DFT results

Task: estimate the PBEsol result for Ag4CsKRb2Te4 in C2/m.
Answer: cell volume 805.1 Å³ and number of formula units Z 2

Task: estimate the HISS result for Ag2CaIn in I4/mmm.
Answer: cell volume 175.7 Å³ and number of formula units Z 2